C4H10BrNO (P2_1/c)
functional: r2SCAN + SOC
r²SCAN energy gap with spin-orbit interaction: 5.37 eV

Ca2HgPb (Fm-3m)
functional: r2SCAN + SOC
r²SCAN energy gap with spin-orbit interaction: 0.00 eV

PdC10N2H8Br2Cl2 (P-1)
functional: r2SCAN + SOC
r²SCAN energy gap with spin-orbit interaction: 2.74 eV

LiZnPO4 (Pna2_1)
functional: r2SCAN + SOC
r²SCAN energy gap with spin-orbit interaction: 4.93 eV

TlPb2LaSe4 (P2/m)
functional: r2SCAN + SOC
r²SCAN energy gap with spin-orbit interaction: 0.46 eV

C10H17N3O5 (P-1)
functional: r2SCAN + SOC
r²SCAN energy gap with spin-orbit interaction: 3.52 eV

CsBaPaO4 (I4mm)
functional: r2SCAN + SOC
r²SCAN energy gap with spin-orbit interaction: 3.13 eV

Fr5H3Br2 (C2/m)
functional: r2SCAN + SOC
r²SCAN energy gap with spin-orbit interaction: 2.89 eV